First-principles data

Ti8Nb [I4/mmm] was studied in r²SCAN, where its unscreened plasma energy of free electrons equals 4.47 eV, its least unscreened plasma energy over polarisations equals 4.38 eV, its lowest plasmon equals 17.80 eV, its plasmonic quality −ε1/ε2 at 633 nm equals 0.12, its sunlight absorbed by an opaque piece equals 39 % and its daylight through a 10 nm film equals 25 %.

P-62m Pd2Si(0001) on P63/mmc InGaO3(0001) was studied in r²SCAN+rVV10, where its shortest distance across equals 1.65 Å and its interface dipole equals -0.19 eV.